Simulation summary

Task: estimate the DFT (r2SCAN) result for AlGa$_2$Sc (P4/mmm, #123).
Answer: formation energy relative to the convex hull 2 meV/atom, cohesive energy (E$_{coh}$) 3.83 eV/atom, density of states at the Fermi energy 0.37 per eV per atom, bare Sommerfeld coefficient 3.48 mJ/(mol K²) and volumetric mass density 5.23 g cm⁻³

Q: What does DFT (r2SCAN) give for AgPtSr$_2$ (P2$_1$/m, #11)?
A: The formation energy relative to the convex hull is 0.0 meV/atom, the cohesive energy (E$_{coh}$) is 3.66 eV/atom, the density of states at the Fermi energy is 0.37 per eV per atom, the bare Sommerfeld coefficient is 3.48 mJ/(mol K²), the volumetric mass density is 6.96 g cm⁻³ and the formation energy E$_f$ calculated with spin–orbit coupling (SOC) is -0.589 eV/atom.

Task: estimate the DFT (r2SCAN) result for LaRhGa2 (Cmcm).
Answer: formation energy relative to the convex hull 56 meV/atom, cohesive energy (E$_{coh}$) 4.58 eV/atom, density of states at the Fermi energy 0.51 per eV per atom, bare Sommerfeld coefficient 4.84 mJ/(mol K²) and volumetric mass density 7.88 g cm⁻³

Q: What does DFT (r2SCAN) give for Sr3Ir2C (C2/c)?
A: The formation energy relative to the convex hull is 26 meV/atom, the cohesive energy (E$_{coh}$) is 4.81 eV/atom, the density of states at the Fermi energy is 0.49 per eV per atom, the bare Sommerfeld coefficient is 6.90 mJ/(mol K²), the volumetric mass density is 7.44 g cm⁻³ and the formation energy E$_f$ calculated with spin–orbit coupling (SOC) is -0.267 eV/atom.

Q: What does DFT (r2SCAN) give for SnRhNiTi (I$\bar{4}$m2, #119)?
A: The formation energy relative to the convex hull is 68 meV/atom, the cohesive energy (E$_{coh}$) is 5.08 eV/atom, the density of states at the Fermi energy is 0.19 per eV per atom, the bare Sommerfeld coefficient is 1.76 mJ/(mol K²), the volumetric mass density is 9.12 g cm⁻³ and the formation energy E$_f$ calculated with spin–orbit coupling (SOC) is -0.563 eV/atom.

Task: estimate the r2SCAN+rVV10 result for Cs3Ag2I7 (I4/mmm).
Answer: formation energy relative to the convex hull 8 meV/atom, cohesive energy (E$_{coh}$) 2.58 eV/atom, density of states at the Fermi energy 0.23 per eV per atom, bare Sommerfeld coefficient 6.5 mJ/(mol K²), volumetric mass density 5.00 g cm⁻³ and formation energy E$_f$ calculated with spin–orbit coupling (SOC) -0.999 eV/atom

Task: estimate the DFT (r2SCAN) result for FeTaGe (P$\bar{6}$2m, #189).
Answer: formation energy relative to the convex hull 0.0 meV/atom, cohesive energy (E$_{coh}$) 5.77 eV/atom, density of states at the Fermi energy 0.46 per eV per atom, bare Sommerfeld coefficient 3.27 mJ/(mol K²), volumetric mass density 11.89 g cm⁻³ and formation energy E$_f$ calculated with spin–orbit coupling (SOC) -0.271 eV/atom

Q: What does DFT (r2SCAN) give for Mn17Si2C4 (P21/m)?
A: The formation energy relative to the convex hull is 58 meV/atom, the cohesive energy (E$_{coh}$) is 4.21 eV/atom, the density of states at the Fermi energy is 0.50 per eV per atom, the bare Sommerfeld coefficient is 26.9 mJ/(mol K²) and the volumetric mass density is 6.65 g cm⁻³.

Task: estimate the DFT (r2SCAN) result for inverse perovskite InTi$_3$C.
Answer: formation energy relative to the convex hull 0.0 meV/atom, cohesive energy (E$_{coh}$) 5.46 eV/atom, density of states at the Fermi energy 0.63 per eV per atom, bare Sommerfeld coefficient 7.35 mJ/(mol K²) and volumetric mass density 5.93 g cm⁻³

Q: What does DFT (r2SCAN) give for Pd$_{12}$Ti$_3$Sc (P4/mmm, #123)?
A: The formation energy relative to the convex hull is 0.0 meV/atom, the cohesive energy (E$_{coh}$) is 4.93 eV/atom, the density of states at the Fermi energy is 0.11 per eV per atom, the bare Sommerfeld coefficient is 4.0 mJ/(mol K²) and the volumetric mass density is 10.16 g cm⁻³.

Task: estimate the DFT (r2SCAN) result for Ga$_4$AgCoSc$_2$ (Amm2, #38).
Answer: formation energy relative to the convex hull 84 meV/atom, cohesive energy (E$_{coh}$) 3.81 eV/atom, density of states at the Fermi energy 0.42 per eV per atom, bare Sommerfeld coefficient 7.84 mJ/(mol K²) and volumetric mass density 6.76 g cm⁻³

Q: What does DFT (r2SCAN) give for Y2MnAl3 (R-3m, rhombohedral)?
A: The formation energy relative to the convex hull is 0.0 meV/atom, the cohesive energy (E$_{coh}$) is 4.21 eV/atom, the density of states at the Fermi energy is 0.52 per eV per atom, the bare Sommerfeld coefficient is 7.44 mJ/(mol K²) and the volumetric mass density is 4.32 g cm⁻³.